2H-CuGaO2 (space group P63/mmc) was studied in DFT-PBEsol, where its volume of the unit cell (Z = 2) equals 87.21 Å³. cubic SrHe$_2$TiF$_6$ (space group #225) was studied in SevenNet-l3i5 (machine-learned potential), where its unit cell volume equals 651.8 Å³ and its number of atoms in the cell equals 40. orthorhombic TiRu$_2$NbO$_8$ (space group #65) was studied in DFT-r2SCAN, where its cell volume (24 atoms) equals 261.6 Å³. Within DFT-PBE, monoclinic Ir$_2$GeSi (space group #11) is found to have a unit-cell volume of 122.6 Å³ and a number of atoms in the cell of 8.